First-principles data

Calculations on CaMgAu4 (F-43m) with r²SCAN, for the best-conducting or the mean polarisation (remark: above a zero of ε1 at 5.20 eV that is too damped to count) yield a lowest plasmon energy for the most conductive or the average polarisation of 9.06 eV.
With r²SCAN, for the best-conducting or the mean polarisation, we obtain for CaNd3Te4 (Pm-3m) a lowest plasmon energy for the most conductive or the average polarisation of 1.91 eV.